Computed values

Formula & Functional & Remark & Computed E$_{Tauc}$ [eV] \\
\hline
amorphous Sb$_{53}$Te$_{47}$ & r²SCAN with HSE06's shift & a learned potential made the glass; this method failed a lab check: Tauc gap, between like materials & 0.445 \\
amorphous Ge$_{11}$Te$_{10}$Se$_{79}$ & r²SCAN with HSE06's shift & a learned potential made the glass; this method failed a lab check: Tauc gap, between like materials & 1.31 \\